Compound	Space group	Functional	Result
RhCo6Pt	P4/mmm, No. 123	MACE-MPA-0 (machine-learned potential)	unit cell volume 97.07 Å³; number of formula units Z 1
CdZn3Se3Te	R3m, No. 160	DFT-LDA	cell volume V (hexagonal axes, 24 atoms) 581.3 Å³
Ba2YPuO6	C2/m, No. 12	r2SCAN meta-GGA	unit-cell volume 325.4 Å³; number of formula units Z 2
Sr2HfSe4	Pbam	GGA-PBEsol	cell volume V (Z = 2) 382.0 Å³
Nb3Cr3N	Fd-3m, No. 227	r2SCAN meta-GGA	unit cell volume (112 atoms) 1505 Å³
LaTe3	Cmcm	r²SCAN+rVV10	cell volume 519.5 Å³; number of formula units Z 4; volume per atom 32.47 Å³
CaHg3As6O18Br2	P-1	r²SCAN+rVV10	volume of the unit cell 778.8 Å³; number of atoms in the cell 60
Ta4ReN3	Amm2, No. 38	r2SCAN meta-GGA	unit cell volume (Z = 2) 195.4 Å³